## NbPdTe5 (#63)
r2SCAN+rVV10 results
volume of the conventional unit cell: 784.0 Å³
number of atoms in the cell: 28

## ScZrN2 (P4/mmm)
r²SCAN results
volume of the conventional unit cell (Z = 1): 46.76 Å³

## NbWTe4 (P2/m)
r2SCAN+rVV10 results
volume of the conventional unit cell (6 atoms): 159.3 Å³
volume per atom: 26.55 Å³

## Ca3NiTa2O9 (#164)
PBE+U results
volume of the conventional unit cell: 189.3 Å³
number of atoms in the cell: 15
volume per atom: 12.62 Å³